crystal  symmetry  functional  net magnetic moment μ [μB/atom]
SrCa$_{2}$P$_{2}$  P$\bar{3}$m1  hybrid DFT (HSE06)  0.0